DFT results

Formula; Space group; Functional; Remark; Result
Li8S3O; Pm-3m; PET-OMAD-S (machine-learned potential); -; "unit cell volume 157.4 Å³; number of formula units Z 1"
hexagonal NbB4; P6_3/mmc, hexagonal; HISS+SOC; -; "unit cell volume (Z = 2) 86.07 Å³; volume per atom 8.607 Å³"
Li5Ag4Sb3; P3m1; r2SCAN meta-GGA; -; unit cell volume (12 atoms) 222.0 Å³
orthorhombic Mg2ZnO3; Immm, orthorhombic; SevenNet-0 (machine-learned potential); -; "unit cell volume 117.6 Å³; number of atoms in the cell 12"
orthorhombic Ti2NbAl5; Pmm2, orthorhombic; rev-vdW-DF2; -; unit cell volume (8 atoms) 127.7 Å³
tetragonal RuCoSi2; P4/mmm, tetragonal; MACE-MPA-0 (machine-learned potential); -; "unit cell volume (4 atoms) 46.49 Å³; volume per atom 11.62 Å³"
SrNiGa2; Cmcm; r2SCAN meta-GGA; -; unit cell volume (16 atoms) 321.1 Å³
LiLa2Te4; P21/m; r²SCAN+rVV10; -; unit cell volume (14 atoms) 430.2 Å³
tetragonal Ta8Co; I4/mmm, tetragonal; r2SCAN meta-GGA; -; "unit cell volume 307.9 Å³; number of formula units Z 2"
WMoGeSi3; Pm; optB88-vdW; -; unit cell volume (12 atoms) 172.2 Å³
tetragonal UPd2Ge2; I4/mmm, tetragonal; DFT (PBE); -; unit cell volume (Z = 2) 184.5 Å³
HoPS4; I41/acd; r²SCAN+rVV10; -; unit cell volume (Z = 16) 2128 Å³
cubic CsMg4Mn6O15; Im-3m, cubic; r²SCAN+U; -; unit cell volume (52 atoms) 575.6 Å³
monoclinic SnSi5P8; Pm, monoclinic; r2SCAN meta-GGA; doubtful: the cells may differ in a second way, such as a distortion that only some of them made, so their differences needn't come from the stated change; "unit cell volume 318.2 Å³; number of atoms in the cell 14"
orthorhombic CrNi3; Pmmm, orthorhombic; r2SCAN meta-GGA; doubtful: it relaxed to a cell whose proportions differ from the given one's by over 8%; "unit cell volume (Z = 1) 43.98 Å³; volume per atom 10.99 Å³"
Mg2Zn2S3Se; P3m1; DFT (PBEsol); -; "unit cell volume 173.1 Å³; number of formula units Z 1; volume per atom 21.64 Å³"
rhombohedral Li2AgLaI6; R3, rhombohedral; r²SCAN+rVV10; -; unit cell volume (hexagonal axes, 30 atoms) 1032 Å³
LiCrAs2O7; C2; r²SCAN+U; -; unit cell volume (Z = 2) 250.6 Å³
monoclinic CdHg2ZnTeS3; Cm, monoclinic; r2SCAN meta-GGA; -; "unit cell volume 421.2 Å³; number of formula units Z 2"
Sc5Rh4Ga; P4/mmm; r2SCAN meta-GGA; -; unit cell volume (Z = 1) 169.7 Å³
orthorhombic Cs2Cu2SnS4; Fddd, orthorhombic; r2SCAN meta-GGA; -; "unit cell volume 2151 Å³; number of atoms in the cell 72; volume per atom 29.87 Å³"
monoclinic Y2Fe2CSi2; C2/m, monoclinic; HISS; -; unit cell volume (14 atoms) 208.3 Å³
hexagonal CaZnOS; P6_3mc, hexagonal; DFT (PBE); -; unit cell volume (8 atoms) 141.7 Å³
monoclinic CaInAlCl4F2; C2, monoclinic; DFT (PBEsol); -; "unit cell volume 434.7 Å³; number of formula units Z 2"